As measured, Bi12GeO20 (I23) has a refractive index of 2.5476 (sillenite, single crystal, at 632.8 nm). According to DFT-r2SCAN, sillenite-type Bi12GeO20 has a maximum Pockels coefficient r_max of 3.61 pm/V, a max. electro-optic FOM (n³r) of 49.0 pm/V, a maximum electro-optic figure of merit n³r/ε (ε along the field) of 1.31 pm/V and a refractive index of 2.384.

According to DFT-r2SCAN, monoclinic Sc2BaF8 (C2, No. 5) has a maximum Pockels coefficient r_max of 2.89 pm/V, a max. electro-optic FOM (n³r) of 10.2 pm/V and a maximum electro-optic figure of merit n³r/ε (ε along the field) of 0.92 pm/V.